{"formula": "Cs2KScAt6", "sg": "Fm-3m", "xc": "r2SCAN", "r2SCAN gap without the coupling [eV]": 2.35}
{"formula": "Sr₄As₃", "sg": "No. 220", "xc": "r2SCAN+rVV10", "plasma frequency [eV]": 1.71, "rms Fermi velocity [×10⁵ m/s]": 1.87, "resistivity times mean free path [×10⁻¹⁶ Ω m²]": 35.3}
{"formula": "SrPd2SiP", "sg": "I4mm", "xc": "r2SCAN", "colour CIELAB (L*)": 73, "colour CIELAB (a*)": 5, "colour CIELAB (b*)": 15, "colour CIELAB (C*)": 16}
{"formula": "K2Zn(NH2)4", "sg": "P-1", "xc": "r2SCAN", "energy above hull [meV/atom]": 0.0, "cohesive energy [eV/atom]": 3.15, "density [g/cm³]": 2.05, "experiment": "density = 1.98 g/cm³ (single crystal, measured density)"}
{"formula": "Dy₂CdGe₂", "sg": "No. 127", "xc": "r2SCAN", "resistivity times mean free path along worst axis [×10⁻¹⁶ Ω m²]": 41.0}
{"formula": "LuPb2", "sg": "I4/mmm", "case": "(101) surface, 10.9 Å film", "xc": "r2SCAN+rVV10+SOC", "theoretical band gap [eV]": 0.00}
{"formula": "BaRuO₄(001) slab", "sg": "No. 14", "case": "top layer half a plane of O, then Ba", "xc": "r2SCAN", "moment within spheres of topmost atoms (Ru) [μB]": 0.79}
{"formula": "Lu₃Ru₂Hg", "sg": "No. 123", "xc": "r2SCAN", "colour CIELAB (L*)": 73, "colour CIELAB (a*)": 1, "colour CIELAB (b*)": 4, "colour CIELAB (C*)": 4}
{"formula": "La5AlS4", "sg": "I4/m", "xc": "r2SCAN+rVV10", "colour CIELAB (L*)": 66, "colour CIELAB (a*)": 2, "colour CIELAB (b*)": 8, "colour CIELAB (C*)": 9}
{"formula": "Y3Rh7Pd2", "sg": "R-3m", "xc": "r2SCAN", "formation energy [eV/atom]": -0.63}
{"formula": "BaCa₂Bi₃", "sg": "No. 189", "xc": "rev-vdW-DF2", "density [g/cm³]": 6.19, "energy above competing phases [meV/atom]": 62, "states at Fermi level [per eV per atom]": 0.33}
{"formula": "Mg₂RhAu₆", "sg": "No. 12", "xc": "r2SCAN", "bulk modulus [GPa]": 134}